DFT results

## Cu6TaNbS8 (P-4m2)
DFT (r2SCAN) results
modulus of rigidity: 27.2 GPa
Young's modulus E: 67.3 GPa
lateral contraction ratio ν: 0.24
density: 4.58 g cm⁻³
bulk modulus B: 42.7 GPa
universal anisotropic index: 0.68

## V3O2F6 (P-1)
r2SCAN+U results
modulus of rigidity: 48.9 GPa
Young's modulus E: 124 GPa
lateral contraction ratio ν: 0.27
density: 3.89 g cm⁻³
bulk modulus B: 88.0 GPa
universal anisotropic index: 0.88

## BaCa3Cu4N4 (P-42m)
DFT (r2SCAN) results
modulus of rigidity: 43 GPa
Young's modulus E: 112 GPa

## CaRhCu4 (F-43m)
DFT (r2SCAN) results
modulus of rigidity: 49.1 GPa
Young's modulus E: 130 GPa
lateral contraction ratio ν: 0.32
density: 7.81 g cm⁻³
bulk modulus B: 123 GPa
universal anisotropic index: 0.05

## Ba4RhPd3 (P-3m1)
DFT (r2SCAN) results
modulus of rigidity: 14 GPa
Young's modulus E: 38 GPa

## antiperovskite Mn3HgN
DFT (r2SCAN) results
modulus of rigidity: 62 GPa
Young's modulus E: 156 GPa

## LaYCuSi3 (Fmmm)
DFT (r2SCAN) results
modulus of rigidity: 72.6 GPa
Young's modulus E: 175 GPa
lateral contraction ratio ν: 0.21
density: 5.17 g cm⁻³
bulk modulus B: 97.7 GPa
universal anisotropic index: 0.14

## Ca6GaSb2 (P-62m)
r2SCAN+rVV10 results
modulus of rigidity: 20.6 GPa
Young's modulus E: 52.4 GPa
lateral contraction ratio ν: 0.27
density: 3.35 g cm⁻³
bulk modulus B: 37.9 GPa
universal anisotropic index: 1.0

## Ti2PSe2 (R-3m)
r2SCAN+rVV10 results
modulus of rigidity: 34 GPa
Young's modulus E: 84 GPa

## ordered K0.875Li0.125Si (Pa-3)
DFT (r2SCAN) results
modulus of rigidity: 10.1 GPa
Young's modulus E: 25.8 GPa
lateral contraction ratio ν: 0.28
density: 1.72 g cm⁻³
bulk modulus B: 19.3 GPa
universal anisotropic index: 0.03

## Cu2O3 (R-3c)
DFT (r2SCAN) results
modulus of rigidity: 94.0 GPa
Young's modulus E: 245 GPa
lateral contraction ratio ν: 0.30
density: 6.20 g cm⁻³
bulk modulus B: 208 GPa
universal anisotropic index: 0.06

## SrB2Se4 (P2_1/c)
DFT (r2SCAN) results
modulus of rigidity: 21.7 GPa
Young's modulus E: 55.5 GPa
lateral contraction ratio ν: 0.28
density: 4.51 g cm⁻³
bulk modulus B: 39.7 GPa
universal anisotropic index: 0.96

## Br (Cmce)
r2SCAN+rVV10 results
modulus of rigidity: 9.3 GPa
Young's modulus E: 23.2 GPa
lateral contraction ratio ν: 0.24
density: 4.35 g cm⁻³
bulk modulus B: 13.5 GPa
universal anisotropic index: 3.9
experimental value: density = 3.937 g/cm³ (solid, 265.9 K, solid at melting point), bulk modulus = 14.3 GPa (solid)

## YBi2Cu2O4Te2 (I4/mmm)
r2SCAN+rVV10 results
modulus of rigidity: 39.5 GPa
Young's modulus E: 100 GPa
lateral contraction ratio ν: 0.27
density: 7.96 g cm⁻³
bulk modulus B: 67.5 GPa
universal anisotropic index: 0.56

## YPdAl6 (P4/mmm)
DFT (r2SCAN) results
modulus of rigidity: 50.6 GPa
Young's modulus E: 129 GPa
lateral contraction ratio ν: 0.27
density: 3.96 g cm⁻³
bulk modulus B: 94.5 GPa
universal anisotropic index: 0.33

## La4Zn2InAl (R-3m)
DFT (r2SCAN) results
modulus of rigidity: 24.0 GPa
Young's modulus E: 61.9 GPa
lateral contraction ratio ν: 0.29
density: 6.09 g cm⁻³
bulk modulus B: 48.5 GPa
universal anisotropic index: 0.98

## Sc2Zr3C4 (C2/m)
DFT (r2SCAN) results
modulus of rigidity: 118 GPa
Young's modulus E: 284 GPa

## ScNi2Ge (P6_3/mmc)
DFT (r2SCAN) results
modulus of rigidity: 73.3 GPa
Young's modulus E: 188 GPa
lateral contraction ratio ν: 0.28
density: 6.91 g cm⁻³
bulk modulus B: 142 GPa
universal anisotropic index: 0.13

## MgRuGe (P4/nmm)
DFT (r2SCAN) results
modulus of rigidity: 53.6 GPa
Young's modulus E: 137 GPa
lateral contraction ratio ν: 0.28
density: 6.36 g cm⁻³
bulk modulus B: 105 GPa
universal anisotropic index: 0.27

## Cu(IO3)2 (P2_1/m)
r2SCAN+rVV10 results
modulus of rigidity: 26 GPa
Young's modulus E: 64 GPa

## chalcopyrite MgGeAs2
r2SCAN+rVV10 results
modulus of rigidity: 29 GPa
Young's modulus E: 75 GPa

## La6PtSe3S2 (C2/m)
r2SCAN+rVV10 results
modulus of rigidity: 35.3 GPa
Young's modulus E: 91.7 GPa
lateral contraction ratio ν: 0.30
density: 6.76 g cm⁻³
bulk modulus B: 76.0 GPa
universal anisotropic index: 1.2

## HfZrZn (Fmmm)
DFT (r2SCAN) results
modulus of rigidity: 33.3 GPa
Young's modulus E: 90.9 GPa
lateral contraction ratio ν: 0.36
density: 9.46 g cm⁻³
bulk modulus B: 111 GPa
universal anisotropic index: 3.0

## Ca2AuAl3 (P63/mmc)
DFT (r2SCAN) results
modulus of rigidity: 51.2 GPa
Young's modulus E: 124 GPa
lateral contraction ratio ν: 0.21
density: 4.84 g cm⁻³
bulk modulus B: 71.5 GPa
universal anisotropic index: 0.02

## HfNiPtCu (I-4m2)
DFT (r2SCAN) results
modulus of rigidity: 73.5 GPa
Young's modulus E: 196 GPa
lateral contraction ratio ν: 0.33
density: 14.4 g cm⁻³
bulk modulus B: 198 GPa
universal anisotropic index: 1.0

## Cs8AuTl3In5Ga3 (R-3)
r2SCAN+rVV10 results
modulus of rigidity: 8 GPa
Young's modulus E: 21 GPa

## Y2TaNbGe2 (P-4m2)
DFT (r2SCAN) results
modulus of rigidity: 59.9 GPa
Young's modulus E: 152 GPa
lateral contraction ratio ν: 0.27
density: 7.81 g cm⁻³
bulk modulus B: 109 GPa
universal anisotropic index: 1.9

## Li7CuSi2 (Pnma)
DFT (r2SCAN) results
modulus of rigidity: 22.3 GPa
Young's modulus E: 56.0 GPa
lateral contraction ratio ν: 0.25
density: 1.87 g cm⁻³
bulk modulus B: 37.9 GPa
universal anisotropic index: 1.8

## LaNiPdAs2 (P4/nmm)
DFT (r2SCAN) results
modulus of rigidity: 53.0 GPa
Young's modulus E: 139 GPa
lateral contraction ratio ν: 0.31
density: 8.27 g cm⁻³
bulk modulus B: 121 GPa
universal anisotropic index: 0.16

## HfCrIn5 (P4/mmm)
DFT (r2SCAN) results
modulus of rigidity: 26.7 GPa
Young's modulus E: 71.2 GPa
lateral contraction ratio ν: 0.33
density: 8.56 g cm⁻³
bulk modulus B: 69.6 GPa
universal anisotropic index: 1.0

## MgB3C2N (C2/c)
DFT (r2SCAN) results
modulus of rigidity: 101 GPa
Young's modulus E: 248 GPa

## C9H9N5O3 (Cc)
r2SCAN+rVV10 results
modulus of rigidity: 3.9 GPa
Young's modulus E: 10.9 GPa
lateral contraction ratio ν: 0.39
density: 1.55 g cm⁻³
bulk modulus B: 15.3 GPa
universal anisotropic index: 3.4